Simulation summary

hexagonal Cs₄Na₂PAs (P6̄m2); PET-MAD-S 1.6 (machine-learned potential); unit cell volume 317.8 Å³; number of atoms in the cell 8; volume per atom 39.73 Å³
CsTlCu2Cl4 (I222); PET-OMAD-S+D3(BJ) (machine-learned potential) (remark: doubtful: it relaxed to a cell whose proportions differ from the given one's by over 8%); unit cell volume (Z = 2) 426.4 Å³